Computed values

VTi2AlO6 (No. 1) was studied in r²SCAN+U, where its average phonon frequency of the Al atoms equals 401 cm^-1, its average phonon frequency of the Ti atoms equals 290 cm^-1, its average phonon frequency of the V atoms equals 263 cm^-1 and its average phonon frequency of the O atoms equals 453 cm^-1. Within r2SCAN, SnAg3Cl2F6 (No. 12) is found to have an average phonon frequency of the Ag atoms of 85 cm^-1, an average phonon frequency of the Sn atoms of 207 cm^-1, an average phonon frequency of the Cl atoms of 165 cm^-1 and an average phonon frequency of the F atoms of 269 cm^-1. Mg2BaSi2 (No. 139) was studied in r2SCAN, where its average phonon frequency of the Ba atoms equals 85 cm^-1, its average phonon frequency of the Mg atoms equals 222 cm^-1 and its average phonon frequency of the Si atoms equals 229 cm^-1. FeCoS2 (No. 39) was studied in r²SCAN+rVV10, where its average phonon frequency of the Co atoms equals 177 cm^-1, its average phonon frequency of the Fe atoms equals 205 cm^-1 and its average phonon frequency of the S atoms equals 264 cm^-1. Within r2SCAN, GaInZn3O6 (No. 160) is found to have an average phonon frequency of the Zn atoms of 185 cm^-1, an average phonon frequency of the In atoms of 175 cm^-1, an average phonon frequency of the Ga atoms of 248 cm^-1 and an average phonon frequency of the O atoms of 452 cm^-1. WSnCaO6 (No. 163) was studied in r2SCAN, where its average phonon frequency of the Ca atoms equals 190 cm^-1, its average phonon frequency of the Sn atoms equals 202 cm^-1, its average phonon frequency of the W atoms equals 175 cm^-1 and its average phonon frequency of the O atoms equals 454 cm^-1. Within r²SCAN+rVV10, dibarium nitride (No. 166) is found to have an average phonon frequency of the Ba atoms of 83 cm^-1 and an average phonon frequency of the N atoms of 234 cm^-1. Within r²SCAN+rVV10, Ca3Sr2As4 (No. 14) is found to have an average phonon frequency of the Sr atoms of 110 cm^-1, an average phonon frequency of the Ca atoms of 172 cm^-1 and an average phonon frequency of the As atoms of 132 cm^-1. IrCaBa3O6 (No. 167) was studied in r2SCAN, where its average phonon frequency of the Ba atoms equals 106 cm^-1, its average phonon frequency of the Ca atoms equals 244 cm^-1, its average phonon frequency of the Ir atoms equals 178 cm^-1 and its average phonon frequency of the O atoms equals 360 cm^-1. HgCrO4 (Cmcm) was studied in r2SCAN, where its average phonon frequency of the Hg atoms equals 81 cm^-1, its average phonon frequency of the Cr atoms equals 433 cm^-1 and its average phonon frequency of the O atoms equals 409 cm^-1. Within r2SCAN, Pd2MnZn2O8 (No. 12) is found to have an average phonon frequency of the Zn atoms of 169 cm^-1, an average phonon frequency of the Mn atoms of 328 cm^-1, an average phonon frequency of the Pd atoms of 268 cm^-1 and an average phonon frequency of the O atoms of 474 cm^-1. Within r2SCAN, CsSc5S8 (C2/m) is found to have an average phonon frequency of the Cs atoms of 53 cm^-1, an average phonon frequency of the Sc atoms of 213 cm^-1 and an average phonon frequency of the S atoms of 236 cm^-1.